DFT results

La2GaSn8 in P4/mmm by DFT-r2SCAN => width of hyperbolic range 0.00 eV, mean interband ε2 from 800 to 2500 nm 66
EuRh₃B₂ in P6/mmm, No. 191 by DFT-r2SCAN => width of hyperbolic range 0.00 eV, mean interband ε2 from 800 to 2500 nm 29
CaRhN in P4/mmm, No. 123 by DFT-r2SCAN => width of hyperbolic range 0.00 eV, mean interband ε2 from 800 to 2500 nm 12
CoSbTe in Pmn21 by DFT-r2SCAN => width of hyperbolic range 0.07 eV, mean interband ε2 from 800 to 2500 nm 8.2
PdTe in Imm2 by DFT-r2SCAN => width of hyperbolic range 0.00 eV, mean interband ε2 from 800 to 2500 nm 51
SrRh₃Sn₂ in P6/mmm, No. 191 by DFT-r2SCAN => width of hyperbolic range 0.00 eV, mean interband ε2 from 800 to 2500 nm 22